Calculated properties

MoO2Br2 in Cc
functional: HSE06 + SOC
ratio of electrical conductivity to relaxation time at 900 K without doping: 4.4e-05 ×10¹⁸ per Ω m s

SrCa2PN in P4/mmm
functional: r²SCAN + SOC
remark: The undoped crystal's own electrons and holes change the coefficient by 10 μV/K or more up to 10¹⁸ per cm³ at 900 K, and the second set's often at heavier doping and lower temperature too. Those values hang on the gap, and on giving electrons and holes the same relaxation time. r2SCAN usually makes a gap too narrow. HSE06 gives these bands a gap of 1.17 eV
ratio of electrical conductivity to relaxation time at 600 K without doping: 0.0028 ×10¹⁸ per Ω m s
ratio of electrical conductivity to relaxation time at 900 K without doping: 0.055 ×10¹⁸ per Ω m s

Bi₂AsS₂ in C2/m
functional: r²SCAN + SOC
remark: The undoped crystal's own electrons and holes change the coefficient by 10 μV/K or more up to 10¹⁹ per cm³ at 300 K, up to 10¹⁹ at 600 K and up to 10²⁰ at 900 K, and the second set's often at heavier doping and lower temperature too. Those values, of which some even have their sign reversed, hang on the gap, and on giving electrons and holes the same relaxation time. r2SCAN usually makes a gap too narrow. HSE06 gives these bands a gap of 0.12 eV
intrinsic conductivity per relaxation time σ/τ at 300 K along the least conductive axis: 0.22 ×10¹⁸ per Ω m s
intrinsic conductivity per relaxation time σ/τ at 600 K along the least conductive axis: 0.72 ×10¹⁸ per Ω m s
intrinsic conductivity per relaxation time σ/τ at 900 K along the least conductive axis: 1.2 ×10¹⁸ per Ω m s

1T-HfS2 in P-3m1
functional: r²SCAN + SOC
remark: The undoped crystal's own electrons and holes change the coefficient by 10 μV/K or more up to 10¹⁸ per cm³ at 900 K, and the second set's often at heavier doping and lower temperature too. Those values hang on the gap, and on giving electrons and holes the same relaxation time. r2SCAN usually makes a gap too narrow. HSE06 gives these bands a gap of 1.84 eV
intrinsic electrical conductivity in the a direction divided by the relaxation time at 600 K: 4.2e-05 ×10¹⁸ per Ω m s
intrinsic electrical conductivity in the a direction divided by the relaxation time at 900 K: 0.0062 ×10¹⁸ per Ω m s
σ_cc/τ at zero doping and T = 600 K: 4.8e-05 ×10¹⁸ per Ω m s
σ_cc/τ at zero doping and T = 900 K: 0.0054 ×10¹⁸ per Ω m s

chalcopyrite GaAlAs2 in I-42d
functional: HSE06 + SOC
ratio of electrical conductivity to relaxation time at 900 K without doping: 4.2e-05 ×10¹⁸ per Ω m s

SnAg₂Te₂S in Cmc2₁
functional: HSE06 + SOC
intrinsic electrical conductivity in the a direction divided by the relaxation time at 300 K: 6e-05 ×10¹⁸ per Ω m s
intrinsic electrical conductivity in the a direction divided by the relaxation time at 600 K: 0.023 ×10¹⁸ per Ω m s
intrinsic electrical conductivity in the a direction divided by the relaxation time at 900 K: 0.18 ×10¹⁸ per Ω m s
undoped conductivity σ along lattice vector b divided by scattering time τ at 300 K: 9.5e-05 ×10¹⁸ per Ω m s
undoped conductivity σ along lattice vector b divided by scattering time τ at 600 K: 0.035 ×10¹⁸ per Ω m s
undoped conductivity σ along lattice vector b divided by scattering time τ at 900 K: 0.28 ×10¹⁸ per Ω m s

ZrTe3 in P21/m
functional: r²SCAN + SOC
remark: The undoped crystal's own electrons and holes change the coefficient by 10 μV/K or more up to 10²¹ per cm³ at 300 K, up to 10²¹ at 600 K and up to 10²¹ at 900 K, and the second set's often at heavier doping and lower temperature too. Those values, of which some even have their sign reversed, hang on the overlap, and on giving electrons and holes the same relaxation time. r2SCAN can close a real gap. HSE06 gives these bands no gap
ratio of electrical conductivity to relaxation time at 300 K without doping: 220 ×10¹⁸ per Ω m s
ratio of electrical conductivity to relaxation time at 600 K without doping: 220 ×10¹⁸ per Ω m s
ratio of electrical conductivity to relaxation time at 900 K without doping: 220 ×10¹⁸ per Ω m s

SnAgSbS₄ in Imma
functional: HSE06 + SOC
intrinsic electrical conductivity in the a direction divided by the relaxation time at 300 K: 0.00070 ×10¹⁸ per Ω m s
intrinsic electrical conductivity in the a direction divided by the relaxation time at 600 K: 0.12 ×10¹⁸ per Ω m s
intrinsic electrical conductivity in the a direction divided by the relaxation time at 900 K: 0.84 ×10¹⁸ per Ω m s
undoped conductivity σ along lattice vector b divided by scattering time τ at 300 K: 0.00091 ×10¹⁸ per Ω m s
undoped conductivity σ along lattice vector b divided by scattering time τ at 600 K: 0.15 ×10¹⁸ per Ω m s
undoped conductivity σ along lattice vector b divided by scattering time τ at 900 K: 1.0 ×10¹⁸ per Ω m s